Calculated properties

We ran r²SCAN on the (0001) surface of ScRu2 in P63/mmc (ending in half a plane of Ru over Sc) and found that its surface energy is 2.36 J/m².
When ReTi₂Zr₆ (101̄) in C2/m, monoclinic is calculated with r²SCAN, the surface energy is 1.79 J/m².
We ran r²SCAN on CrMoC₂ (202̄3) in P6̄m2, hexagonal (nonmagnetic calculation) and found that its surface energy is 3.31 J/m².
We ran r²SCAN on Tc₂NbTi (331) in Fm3̄m, cubic and found that its surface energy is 3.08 J/m².
When the (010) surface of TeO3 in Pnna (ending in half a plane of O over O and Te) is calculated with r²SCAN, the surface energy is 0.91 J/m².
We ran r²SCAN on MgB₄ (101) in Pnma, orthorhombic and found that its surface energy is 2.10 J/m².
We ran r²SCAN on GaAgSr₂ (110) in P4/mmm, tetragonal (film thickness 10.8 Å) and found that its surface energy is 0.50 J/m².
When GeO₂ (001) in C2/m, monoclinic (film thickness 19.6 Å) is calculated with r²SCAN (remark: doubtful: the cell isn't fully relaxed), the surface energy is 0.71 J/m².
When V₂Ca₂O₇ (001) in P1̄, triclinic (different surface termination) is calculated with r²SCAN, the surface energy is 0.63 J/m².
When Zn₅Rb₂As₄ (111) in Cmcm, orthorhombic is calculated with r²SCAN, the surface energy is 0.44 J/m².
We ran r²SCAN on the (102) surface of HfSnO4 in Pmma and found that its surface energy is 1.48 J/m².
We ran r²SCAN on AlAuS₂ (010) in P2/c, monoclinic (film thickness 14.1 Å) and found that its surface energy is 0.30 J/m².
We ran r²SCAN on CoFeHf₄ (110) in I422, tetragonal (terminated by half a layer of Hf, with Hf beneath) and found that its surface energy is 2.07 J/m².
When Ca₂CdSbBi (100) in Cmc2₁, orthorhombic (film thickness 7.0 Å) is calculated with HSE06 (remark: doubtful: it includes the strain energy of another functional's geometry), the surface energy is 0.76 J/m².
We ran GGA-PBEsol on VO (001) in P4/nmm, tetragonal (film thickness 17.9 Å) and found that its surface energy is 0.04 J/m².
When SnHf₂ (0001) in P6₃/mmc, hexagonal is calculated with r²SCAN, the surface energy is 1.66 J/m².
We ran r²SCAN on the (112) surface of MgZnBr4 in I41cd (remark: may be polar) and found that its surface energy is 0.30 J/m².
We ran r2SCAN+rVV10 on beta-AlGaO₃ (100) and found that its surface energy is 0.83 J/m².
When Mo₂LiNaO₂Br₂F₈ (11̄1) in P1̄, triclinic is calculated with r2SCAN+rVV10, the surface energy is 0.23 J/m².
When the (100) surface of Cu2ZrTe2Se in C2/m is calculated with r²SCAN, the surface energy is 0.23 J/m².
When SnMg₂GeP₄ (211) in I4̄, tetragonal is calculated with r2SCAN+rVV10, the surface energy is 1.02 J/m².
When Ga₃LaCaS₇ (001) in P2₁, monoclinic is calculated with r2SCAN+rVV10, the surface energy is 0.65 J/m².
We ran r²SCAN on the (011) surface of LiAg3O2 in Ibam and found that its surface energy is 0.89 J/m².
We ran r²SCAN on Ru₂Fe₇Si₉ (112̄1) in P3̄m1, trigonal (nonmagnetic calculation) and found that its surface energy is 1.98 J/m².